First-principles data

crystal  space group  theory  result
Bi4 Se1 Te5  No. 166  optB88-vdW  unit cell volume (hexagonal axes) 1054 Å³; number of formula units Z 3
TiWO5  Pmn21  DFT-PBE  unit cell volume 189.5 Å³; number of atoms in the cell 14
Co2 Fe1 Ni4  No. 8  DFT-r2SCAN  unit cell volume 150.5 Å³; number of formula units Z 2; volume per atom 10.75 Å³
monoclinic HfO2  -  r2SCAN+D3(BJ)-ATM  unit cell volume 137.7 Å³; number of atoms in the cell 12
As1 Cs1 Li2  No. 166  MS2  unit cell volume (hexagonal axes) 326.7 Å³; number of atoms in the cell 12; volume per atom 27.22 Å³
Pb1 Sn1 Te2  No. 166  SevenNet-0 (machine-learned potential)  unit cell volume (hexagonal axes, 12 atoms) 409.2 Å³
Cs1 O4 Rb1 Ti1 Zn1  No. 82  DFT-r2SCAN  unit cell volume (16 atoms) 287.5 Å³
Ca4Mn5P5  Amm2  DFT-PBE  unit cell volume 1025 Å³; number of formula units Z 4
Be2 Ge1 O18 Si7  No. 1  DFT-r2SCAN  unit cell volume 334.0 Å³; number of formula units Z 1
chalcopyrite CdSnAs2  -  DFT-PBE  unit cell volume 470.5 Å³; number of formula units Z 4; volume per atom 29.41 Å³
Br1 H1 Lu1  No. 166  BEEF-vdW  unit cell volume (hexagonal axes) 361.9 Å³; number of formula units Z 6
Ag1 Ba2 Cl1 O2  No. 166  DFT-PBE  unit cell volume (hexagonal axes, 18 atoms) 477.9 Å³
bcc K  -  AM05  unit cell volume 148.3 Å³; number of atoms in the cell 2; volume per atom 74.17 Å³
Al1 F6 Li3  No. 167  r2SCAN+rVV10  unit cell volume (hexagonal axes, 60 atoms) 693.6 Å³; volume per atom 11.56 Å³
HfTiNiRh  F-43m  DFT-r2SCAN  unit cell volume 246.6 Å³; number of formula units Z 4
Eu1 Na1 S2  No. 166  r2SCAN+rVV10  unit cell volume (hexagonal axes) 280.4 Å³; number of atoms in the cell 12
Ge1 O6 Si1 Sn1  No. 3  DFT-PBE  unit cell volume (Z = 1) 158.9 Å³
Cs3KRb2Au3Cl3  Cm  PET-MAD-S 1.6 (machine-learned potential)  unit cell volume (24 atoms) 974.0 Å³
Cd1 O6 Si1 Y2  No. 148  DFT-HSE06  unit cell volume (hexagonal axes) 348.6 Å³; number of atoms in the cell 30
Bi1 Sb1 Se4 Sn1  No. 119  DFT-PBE  unit cell volume (14 atoms) 407.1 Å³; volume per atom 29.08 Å³
Ge1 Hf2 O8 Zr1  No. 8  DFT-r2SCAN  unit cell volume (Z = 2) 315.2 Å³
Ba2ScBiPb2O9  Cmmm  MACE-MPA-0 (machine-learned potential)  unit cell volume (Z = 2) 465.7 Å³
hexagonal Laves phase TbOs2  -  DFT-r2SCAN  unit cell volume (Z = 4) 214.8 Å³
N8 Nb1 Ti7  No. 166  DFT-r2SCAN  unit cell volume (hexagonal axes, 96 atoms) 923.5 Å³
A7 Sb  -  DFT-PBE  unit cell volume (hexagonal axes, 6 atoms) 191.7 Å³; volume per atom 31.94 Å³
hexagonal diamond Sn  No. 194  GFN1-xTB (tight binding)  unit cell volume (4 atoms) 138.1 Å³
In1 Sb1 Se3  No. 12  PBE+D3(BJ)  unit cell volume 510.7 Å³; number of atoms in the cell 20
Ra2MgS3  Pnma  r2SCANh  unit cell volume (24 atoms) 712.6 Å³
Nb2Mo3N5  P-6m2  DFT-r2SCAN  unit cell volume 104.1 Å³; number of atoms in the cell 10; volume per atom 10.41 Å³
Mo1 Pt2 Se8 Sn1  No. 10  rVV10  unit cell volume 279.3 Å³; number of formula units Z 1
F4 Li1 O1 Ta1  No. 5  r2SCAN+rVV10  unit cell volume 357.3 Å³; number of atoms in the cell 28
BiAlS3  P21/m  DFT-PBEsol  unit cell volume (10 atoms) 230.1 Å³